DFT results

crystal; symmetry; method; remark; r22^ion [pm/V]; r41^ion [pm/V]
trigonal CaPdSeO6; P312; r²SCAN; signs depend on the cell's orientation; 0.37; -0.13